Within r²SCAN, the Cr₂Nb₂C₃ (011̄5) surface (space group R3̄m, no. 166) is found to have a work function of 3.84 eV.
the RhScB₂ (210) surface (space group Pnma, no. 62) was studied in r²SCAN, where its work function equals 3.75 eV.